First-principles data

* rhombohedral Rh$_{3}$Bi$_{2}$S$_{2}$ (R-3m, no. 166), neutral bismuth vacancy (6-fold site), 28 atoms per supercell, pure elements as reference: r²SCAN-L (remark: doubtful: it includes the strain energy of another functional's geometry) formation energy 1.5 eV
* trigonal MgCa$_{2}$F$_{6}$ (P-31m, no. 162): PBEsol static dielectric constant 7
* ZrTiMoRh (P4mm): r2SCAN (remark: metallic, and in good metals electrons carry most of the heat) bulk over shear modulus 3.92, longitudinal sound speed 5.32 km/s, transverse sound speed 2.32 km/s, mean sound speed 2.62 km/s, Debye temperature 306 K, minimum lattice thermal conductivity 0.85 W/(m K)
* trigonal BaZnOTe (P3m1, no. 156): r²SCAN+rVV10 hole mass (in the ab plane) 0.43 m_e, hole mass (along c) 2.1 m_e
* tetragonal La$_{2}$Au$_{3}$Al$_{4}$Ge (P-4m2, no. 115), uniaxial [100] strain of -1%: r²SCAN-L calculated band gap 0.0 eV
* LaY2ScS6 (R3): r²SCAN+rVV10 nearest neighbours (Sc–S) 2.60 Å, nearest neighbours (Y–S) 2.68 Å, nearest neighbours (La–S) 2.81 Å
* Ta2Bi2N (P-3m1): r2SCAN density 12.56 g/cm³, energy above competing phases 312 meV/atom, cohesive energy 5.36 eV/atom, states at Fermi level 0.35 per eV per atom
* dolomite-type MgSn(BO$_{3}$)$_{2}$, antimony atom occupying a tin lattice site, under the most favorable growth conditions for the defect: r²SCAN with HSE06 band edges formation energy with Fermi level in mid gap -0.15 eV
* Y3PdGe3 (C2/m): r2SCAN absorption of a small sphere in water (400 to 700 nm) 14 μm²/μm³, absorption of a small sphere in water (700 to 1350 nm) 7.3 μm²/μm³
* Zr2ON2 (C2): r²SCAN with spin–orbit coupling valence spin splitting 8 meV, conduction spin splitting 8 meV
* tetragonal CrPd$_{2}$Rh (P4/mmm, no. 123): TM density of states within about 0.2 eV of the Fermi level 1.421 states/eV per atom, mean Fermi velocity 2.853 10⁵ m/s, spin polarisation near the Fermi level 34.92 %, largest spin moment on one atom 2.811 μB
* rhombohedral HgGa$_{4}$P$_{4}$Se (R3m, no. 160), carbon atom occupying a phosphorus lattice site, Wyckoff position 3a (0, 0, 0.84): r²SCAN with HSE06 band edges transition level above valence band (0/-1) 0.05 eV, transition level below conduction band (0/-1) 1.58 eV